formula & functional & remark & Schottky barrier to the conduction band [eV] & Schottky barrier to the valence band [eV] \\
\hline
Pnnm NiSb2(101) on R3m RbIO3(11-20) & r²SCAN+rVV10 with HSE06 band edges & this method failed a lab check: a barrier's change between two metals on one substrate & 1.46 & 2.12 \\
tetragonal ZrS(001)/tetragonal Ag$_2$ZnSnS$_4$(001) & r²SCAN+rVV10 with HSE06 band edges & this method failed a lab check: a barrier's change between two metals on one substrate & -0.06 & 1.38 \\
TaIr on top of Ge(001) & r²SCAN with HSE06 band edges & this method failed its lab check & 0.57 & 0.08 \\
rhombohedral Ni$_3$S$_2$(10-11)/tetragonal Cu$_2$CdSnTe$_4$(001) & r²SCAN+rVV10 with HSE06 band edges & this method failed a lab check: a barrier's change between two metals on one substrate & 0.34 & 0.18 \\